At the r2SCAN level, Ti3Co4Ga (11-20) [R-3m, rhombohedral] shows a surface energy per unit area of 2.40 J/m^2.
According to r2SCAN, Ca10Pt7Ge3 [P63/mcm, hexagonal] has an interstitial electron count per f.u. of 0.20.
According to r2SCAN, Heusler Co2TiAl has a vibrational Helmholtz energy A_vib at 50 K of 47 meV per atom, a vibrational Helmholtz energy A_vib at 100 K of 46 meV per atom, a vibrational Helmholtz energy A_vib at 200 K of 36 meV per atom, a vibrational Helmholtz energy A_vib at 298 K of 17 meV per atom, a vibrational Helmholtz energy A_vib at 600 K of -82 meV per atom and a vibrational Helmholtz energy A_vib at 1000 K of -272 meV per atom.
At the r2SCAN+rVV10 level, C8H14NO7V [P-1, triclinic] shows an energy separation between the two highest valence bands of 0.23 eV.
At the r2SCAN level, La2RhZn4Ga3 [P-4m2, tetragonal] shows a Re(ε) at 633 nm of -6.5 and an optical dielectric constant (imaginary part, 633 nm) of 21.
According to r2SCAN+rVV10, Na2Ni4CuSn3 [I4/mmm, tetragonal] has a formation enthalpy of -0.13 eV/atom.
At the r2SCAN+rVV10 level, Cs5CuP2 [P63/mmc, hexagonal] shows a ⟨q_Bader⟩(Cs) of 0.66 e, a ⟨q_Bader⟩(Cu) of -0.17 e and a ⟨q_Bader⟩(P) of -1.56 e.
According to r2SCAN+U+rVV10, KLiMoCl6 [Cc, monoclinic] has a K 3p PDOS per atom integrated over occupied states of 6.0, a VBM-referenced center of mass of the occupied K 3p partial DOS of -11.75 eV, a Mo 4d PDOS per atom integrated over occupied states of 4.4, a Cl 3p PDOS per atom integrated over occupied states of 5.5 and a VBM-referenced center of mass of the occupied Cl 3p partial DOS of -2.05 eV.
According to M06, In3Ga2Sb5 [I-4m2, tetragonal] has a computed direct band gap of 0.203 eV.
At the LDA level, Zr2VC3 [I4/mmm, tetragonal] (on the lattice of Zr2TiC3) shows a DOS near EF (about ±0.2 eV) of 0.404 states/eV per atom.
According to HSE06+D3, a sheet of InGa3Te2Se2 [Cm] (2 layers) has a computed electronic band gap of 1.27 eV.
According to r2SCAN+rVV10, Fm-3m CaF2(111) on R-3c TeO3(0001), coincidence cell 2 has a work of separation W_sep of 0.327 J/m^2, a shortest distance across the interface of 2.29 Å and an interface dipole Δ of -0.156 eV.